First-principles data

Task: estimate the r2SCAN+U result for orthorhombic Sr4MnTiO8 [Cmmm] (at 300 K).
Answer: lattice thermal conductivity within one 100 nm grain (a) 5.6 W/(m K), lattice thermal conductivity within one 100 nm grain (b) 3.8 W/(m K) and lattice thermal conductivity within one 100 nm grain (c) 5.5 W/(m K)

Task: estimate the r2SCAN+U result for tetragonal Sr3Mn2O6 [I4/mmm] (at 300 K).
Answer: lattice thermal conductivity within one 100 nm grain (a) 5.0 W/(m K), lattice thermal conductivity within one 100 nm grain (b) 5.0 W/(m K) and lattice thermal conductivity within one 100 nm grain (c) 2.5 W/(m K)

Q: What does r2SCAN+U give for K2NiF4-type SrLaCoO4 [I4mm] (at 300 K)?
A: The lattice thermal conductivity within one 100 nm grain (a) is 5.2 W/(m K), the lattice thermal conductivity within one 100 nm grain (b) is 5.2 W/(m K) and the lattice thermal conductivity within one 100 nm grain (c) is 3.9 W/(m K).

Q: What does r2SCAN meta-GGA give for Ag2ScAlO4 [P-3m1] (at 300 K)?
A: The lattice thermal conductivity within one 100 nm grain (a) is 14 W/(m K), the lattice thermal conductivity within one 100 nm grain (b) is 14 W/(m K) and the lattice thermal conductivity within one 100 nm grain (c) is 11 W/(m K).

Q: What does r2SCAN+rVV10 give for Sr5TeSe4 [I4/m] (at 600 K)?
A: The lattice thermal conductivity within one 100 nm grain (a) is 2.6 W/(m K), the lattice thermal conductivity within one 100 nm grain (b) is 2.6 W/(m K) and the lattice thermal conductivity within one 100 nm grain (c) is 2.9 W/(m K).

Q: What does r2SCAN meta-GGA give for orthorhombic Sr5NbN5 [Pbcm] (at 300 K)?
A: The lattice thermal conductivity within one 100 nm grain (a) is 1.9 W/(m K), the lattice thermal conductivity within one 100 nm grain (b) is 1.7 W/(m K) and the lattice thermal conductivity within one 100 nm grain (c) is 2.3 W/(m K).

Q: What does r2SCAN meta-GGA give for triclinic Cu2C3S3 [P-1] (at 300 K) (remark: metallic, and in good metals electrons carry most of the heat; the lattice part leaves out scattering by electrons, so may be too high)?
A: The lattice thermal conductivity within one 100 nm grain (a) is 0.69 W/(m K), the lattice thermal conductivity within one 100 nm grain (b) is 1.4 W/(m K) and the lattice thermal conductivity within one 100 nm grain (c) is 1.2 W/(m K).

Task: estimate the r2SCAN meta-GGA result for tetragonal SrMnAsF [P4/nmm] (at 600 K).
Answer: lattice thermal conductivity within one 100 nm grain (a) 2.9 W/(m K), lattice thermal conductivity within one 100 nm grain (b) 2.9 W/(m K) and lattice thermal conductivity within one 100 nm grain (c) 1.4 W/(m K)